tetragonal Ni1 Pd1 Zr2 (P4/mmm); DFT-PBE; unit cell volume (4 atoms): 71.27 Å³
β-Zn2V2O7 (C2/m); DFT-r2SCAN; cell volume V (Z = 2): 266.4 Å³
monoclinic Al7 Ba2 Ga1 Ir2 (P2/m); MACE-MPA-0 (machine-learned potential); unit cell volume (12 atoms): 262.5 Å³
cubic As1 Co1 Ga1 (F-43m); DFT-r2SCAN; unit cell volume (Z = 4): 176.6 Å³
trigonal Bi2 La1 Mg1 Ni2 (P-3m1); DFT-r2SCAN; unit cell volume: 129.4 Å³; number of atoms in the cell: 6; volume per atom: 21.57 Å³
Zr2Se3Te (P-6m2); rVV10; conventional cell volume: 327.4 Å³; number of formula units Z: 2; volume per atom: 27.29 Å³
tetragonal Ag2 Cu1 Sb1 Te4 (I-42m); DFT-PBEsol; unit cell volume: 484.6 Å³; number of formula units Z: 2
orthorhombic B2 Co1 Mo1 W1 (Cmmm); DFT-PBEsol; unit cell volume (20 atoms): 202.8 Å³
trigonal In4 S1 Se3 (P3m1); PBE+D3(BJ); unit cell volume: 229.6 Å³; number of formula units Z: 1
1T-TiSe2 (P-3m1); rev-vdW-DF2; volume of the unit cell: 64.35 Å³; number of atoms in the cell: 3
Ni3Au3Sn2 (R-3m); DFT-PBEsol; unit cell volume (hexagonal axes, Z = 3): 380.2 Å³; volume per atom: 15.84 Å³
rhombohedral Ca1 F6 Li2 Mn1 (R3); DFT-PBE; unit cell volume (hexagonal axes, 60 atoms): 777.6 Å³
monoclinic C2 Ge4 Pb1 Si4 Sn1 (Cm); DFT-PBEsol; unit-cell volume: 464.5 Å³; number of atoms in the cell: 24; volume per atom: 19.35 Å³
zircon-type YAsO4 (I41/amd); DFT-PBE; unit cell volume (Z = 4): 323.8 Å³; volume per atom: 13.49 Å³
orthorhombic Al1 Ga1 In3 Sb5 (Imm2); DFT-PBEsol; unit cell volume: 644.5 Å³; number of formula units Z: 2
Ba2NiAl (R3m); SOGGA; conventional cell volume (hexagonal axes): 412.9 Å³; number of formula units Z: 3
tetragonal Al1 La2 O6 Ru1 (P4/mmm); CHGNet 0.3.0 (machine-learned potential); volume of the conventional unit cell: 119.2 Å³; number of atoms in the cell: 10
orthorhombic Mo1 Ru12 V3 (Imm2); PET-OMAD-S (machine-learned potential); volume of the unit cell: 426.4 Å³; number of formula units Z: 2; volume per atom: 13.33 Å³
monoclinic Al1 In1 Li2 S2 Se2 (C2); DFT-PBEsol; unit cell volume (16 atoms): 356.8 Å³; volume per atom: 22.30 Å³
tetragonal Co1 La4 Te2 (I4/mmm); DFT-PBEsol; conventional cell volume (14 atoms): 412.0 Å³; volume per atom: 29.43 Å³
trigonal Ag1 Pd1 Sn2 (P-3m1); optB86b-vdW; cell volume V: 86.00 Å³; number of atoms in the cell: 4
tetragonal Au3 Co1 (P4/mmm); HSE12s (remark: not the ground state); unit cell volume: 66.90 Å³; number of atoms in the cell: 4
ZrSi5N8 (F-43m); DFT-PBEsol; conventional cell volume (56 atoms): 514.4 Å³
hexagonal Al1 Ga1 In2 O6 (P-6m2); DFT-PBEsol; unit cell volume: 112.1 Å³; number of formula units Z: 1
rhombohedral Ni15 O16 (R-3m); DFT-r2SCAN; cell volume (hexagonal axes): 851.0 Å³; number of formula units Z: 3; volume per atom: 9.150 Å³
W5Ir4Ni (P4/mmm); PET-OMat-S (machine-learned potential); unit-cell volume (10 atoms): 148.4 Å³; volume per atom: 14.84 Å³
Na2Be2Si3O9 (Pnma); DFT-r2SCAN; unit cell volume: 754.6 Å³; number of atoms in the cell: 64; volume per atom: 11.79 Å³
YRh2Zn4 (P42/mnm); DFT-r2SCAN; unit cell volume (14 atoms): 226.7 Å³
tetragonal B2 Fe2 Y1 (I4/mmm); DFT-r2SCAN; unit cell volume (Z = 2): 119.2 Å³
tetragonal Co4 Mn3 Pb1 (P4/mmm); SOGGA; unit-cell volume: 98.19 Å³; number of formula units Z: 1
trigonal Pd1 Te2 (P-3m1); DFT-HSE06; unit cell volume: 73.35 Å³; number of formula units Z: 1
monoclinic Co3 Rh1 Ru1 (Cm); DFT-PBEsol; cell volume (Z = 2): 114.9 Å³